DFT results

Within DFT-r2SCAN, Sr2ZnMoN4 in Pmmn (remark: elastically unstable) is found to have a single-crystal elastic constant C44 of -33.6 GPa, a single-crystal elastic constant C55 of 41.4 GPa and a single-crystal elastic constant C66 of 53.1 GPa.

Within r2SCAN+rVV10, InBiSe$_3$ in R3m is found to have a single-crystal elastic constant C11 of 78.5 GPa, a single-crystal elastic constant C12 of 40.1 GPa, a single-crystal elastic constant C13 of 18.5 GPa, a single-crystal elastic constant C33 of 35.9 GPa, a single-crystal elastic constant C44 of 10.5 GPa and a single-crystal elastic constant C14 of 1.1 GPa.

Rh$_3$Ca$_4$H$_{12}$ in Im-3m was studied in DFT-r2SCAN, where its single-crystal elastic constant C11 equals 163 GPa, its single-crystal elastic constant C12 equals 45.6 GPa and its single-crystal elastic constant C44 equals 41.2 GPa.

Within DFT-r2SCAN, Ba$_3$H$_2$As$_4$O$_{14}$ in C2/c is found to have a single-crystal elastic constant C44 of 16.5 GPa, a single-crystal elastic constant C55 of 20.0 GPa, a single-crystal elastic constant C66 of 33.5 GPa, a single-crystal elastic constant C15 of 0.0 GPa, a single-crystal elastic constant C25 of 2.6 GPa and a single-crystal elastic constant C35 of -3.3 GPa.

Within DFT-r2SCAN, Pt$_5$Ge$_2$ in C2/c is found to have a single-crystal elastic constant C46 of -5.1 GPa.

Sc2S3 in P-1 was studied in DFT-r2SCAN, where its single-crystal elastic constant C45 equals 0.0 GPa, its single-crystal elastic constant C46 equals 2.7 GPa and its single-crystal elastic constant C56 equals 0.5 GPa.

Zn3Cr4(PO4)6 in P-1 was studied in r2SCAN+U, where its single-crystal elastic constant C44 equals 83.6 GPa, its single-crystal elastic constant C55 equals 59.8 GPa, its single-crystal elastic constant C66 equals 59.4 GPa, its single-crystal elastic constant C14 equals -11.9 GPa, its single-crystal elastic constant C15 equals -12.4 GPa and its single-crystal elastic constant C16 equals -1.3 GPa.

Within DFT-r2SCAN, Sn$_5$Pt$_5$Zr$_4$Sc in R3m is found to have a single-crystal elastic constant C11 of 222 GPa, a single-crystal elastic constant C12 of 99.0 GPa, a single-crystal elastic constant C13 of 98.5 GPa, a single-crystal elastic constant C33 of 222 GPa, a single-crystal elastic constant C44 of 57.3 GPa and a single-crystal elastic constant C14 of -3.8 GPa.

Within DFT-r2SCAN, calcium tetraborate in Pmn2$_1$ is found to have a single-crystal elastic constant C44 of 119 GPa, a single-crystal elastic constant C55 of 115 GPa and a single-crystal elastic constant C66 of 104 GPa.

Within DFT-r2SCAN, SnRuMnTa in F-43m is found to have a single-crystal elastic constant C11 of 397 GPa, a single-crystal elastic constant C12 of 155 GPa and a single-crystal elastic constant C44 of 129 GPa.

Al$_2$CoZr$_3$Hf$_3$ in P-62m was studied in DFT-r2SCAN, where its single-crystal elastic constant C11 equals 203 GPa, its single-crystal elastic constant C12 equals 79.3 GPa, its single-crystal elastic constant C13 equals 71.2 GPa, its single-crystal elastic constant C33 equals 188 GPa and its single-crystal elastic constant C44 equals 64.3 GPa.

SnCa$_3$ in P6$_3$/m was studied in DFT-r2SCAN, where its single-crystal elastic constant C11 equals 40.3 GPa, its single-crystal elastic constant C12 equals 10.5 GPa, its single-crystal elastic constant C13 equals 20.3 GPa, its single-crystal elastic constant C33 equals 67.0 GPa and its single-crystal elastic constant C44 equals 26.0 GPa.